DFT results

Sc<sub>3</sub>BiSb<sub>2</sub> (Immm, #71) was studied in r²SCAN+rVV10, where its C11 equals 121 GPa, its C12 equals 24.6 GPa, its C13 equals 65.1 GPa, its C22 equals 162 GPa, its C23 equals 24.4 GPa and its C33 equals 121 GPa.

Within HSE06 hybrid DFT, AgPd<sub>3</sub>O<sub>6</sub> (Cmmm, #65) is found to have a calculated band gap of 0.0 eV.

Within GGA-PBEsol, LaRhSi<sub>2</sub> (R-3m, #166) is found to have an incompressibility of 126 GPa.

W2SO5 (P4mm) (+0.5% biaxial strain in the (110) plane) was studied in HSE06 hybrid DFT, where its a equals 5.178 Å, its mass per unit volume equals 5.143 g/cm³, its mean nearest-neighbour distance equals 1.863 Å, its distance from W to its farthest first-shell neighbor equals 2.103 Å and its strain perpendicular to the (110) plane equals 0.050 %.